r²SCAN+rVV10 predicts that AuAlS2 [C2/c] has a unit cell volume (16 atoms) of 402.7 Å³ and a volume per atom of 25.17 Å³. DFT (r2SCAN) gives tetragonal Mn2TlAsSe [No. 107] a unit cell volume of 243.7 Å³, a number of formula units Z of 2 and a volume per atom of 24.37 Å³. PET-MAD-S 1.6+D3(BJ) (machine-learned potential) gives orthorhombic Zr$_{2}$HfTiO$_{8}$ [Immm] a unit cell volume of 290.0 Å³, a number of formula units Z of 2 and a volume per atom of 12.08 Å³. HSEsol gives tetragonal ZrTaSi [I4/mmm] a unit cell volume of 212.6 Å³ and a number of atoms in the cell of 12. r²SCAN+D3(BJ) predicts that tetragonal MgCdTe$_{2}$ [P$\bar{4}$m2] has a cell volume of 135.5 Å³ and a number of atoms in the cell of 4. DFT-PBEsol predicts that orthorhombic Ba$_{2}$SnTiO$_{6}$ [Pmm2] has a cell volume (10 atoms) of 133.6 Å³. DFT (r2SCAN) predicts that tetragonal ZrTiPt [P4/nmm] has a volume of the conventional unit cell (Z = 2) of 107.8 Å³. DFT (r2SCAN) gives tetragonal Rb$_{2}$BaAcF$_{8}$ [I$\bar{4}$m2] a volume of the conventional unit cell (Z = 2) of 493.4 Å³. r²SCAN+SOC gives Hf2Ti3Pt [R-3m] a cell volume V (hexagonal axes, Z = 3) of 327.4 Å³ and a volume per atom of 18.19 Å³. r²SCAN+U gives rhombohedral Ca$_{3}$FeRhO$_{6}$ [R$\bar{3}$c] a unit cell volume (hexagonal axes, 66 atoms) of 780.8 Å³. DFT-PBEsol predicts that tetragonal SrRuIrSi$_{2}$ [I$\bar{4}$m2] has a volume of the unit cell (10 atoms) of 175.7 Å³. PBE+D3(BJ) gives rhombohedral In$_{3}$Al$_{2}$As$_{3}$P$_{2}$ [R3m] a cell volume (hexagonal axes) of 761.3 Å³, a number of atoms in the cell of 30 and a volume per atom of 25.38 Å³. DFT (r2SCAN) gives tetragonal Fr$_{2}$NiH$_{4}$ [P4$_{2}$/mnm] a unit cell volume (Z = 2) of 337.4 Å³ and a volume per atom of 24.10 Å³. MACE-MPA-0 (machine-learned potential) predicts that cubic FePtNi$_{2}$ [F$\bar{4}$3m] has a unit cell volume of 202.6 Å³ and a number of formula units Z of 4. DFT (r2SCAN) gives KTb2CuS4 [Cmcm] a unit cell volume of 732.5 Å³ and a number of formula units Z of 4. DFT (r2SCAN) predicts that K16Mo7O29 [Pm] has a cell volume of 1010 Å³, a number of atoms in the cell of 52 and a volume per atom of 19.42 Å³.